Computed values

Task: estimate the HSE06 hybrid DFT result for LiMg<sub>2</sub>AlSe<sub>4</sub> (I-42m, tetragonal).
Answer: average volume per atom 24.9 Å³/atom

Q: What does r2SCAN+rVV10 give for C<sub>16</sub>H<sub>14</sub>N<sub>6</sub>O (P-1, triclinic)?
A: The average volume per atom is 9.6 Å³/atom.